1. Nb2VFe3 intermetallic (No. 166): r2SCAN + SOC orbital moments (spins along c, Nb) -0.002 μB, orbital moments (spins along a, Nb) -0.007 μB, orbital moments (spins along a, Fe) 0.037 μB